DFT results

Within HSE06+D3, InSeF (space group C2/m, No. 12) is found to have a unit-cell volume of 265.3 Å³, a number of formula units Z of 4 and a volume per atom of 22.11 Å³. Within PBEsol, Ni10SiGe (space group P-1) is found to have a cell volume (12 atoms) of 126.6 Å³. Within M06-SX, SrGeS2 (space group P4/mmm) is found to have a conventional cell volume (Z = 1) of 97.70 Å³. Within PET-MAD-S 1.6 (machine-learned potential), SnCuPF (space group P4/mmm, No. 123) is found to have a unit cell volume of 69.53 Å³ and a number of atoms in the cell of 4. Heusler Ru2MnGa (space group Fm-3m) was studied in SCAN, where its volume of the conventional unit cell equals 208.3 Å³ and its number of atoms in the cell equals 16. Within vdW-DF2, Hf4SnBN4 (space group I4/m, No. 87) is found to have a unit cell volume (Z = 2) of 273.5 Å³. Within PET-OMAD-S (machine-learned potential), LiNbS3 (space group Amm2, No. 38) is found to have a unit cell volume of 227.0 Å³, a number of formula units Z of 2 and a volume per atom of 22.70 Å³. CaNi(CN)2 (space group P63/mmc) was studied in r2SCAN+rVV10, where its unit cell volume equals 189.0 Å³, its number of atoms in the cell equals 12 and its volume per atom equals 15.75 Å³.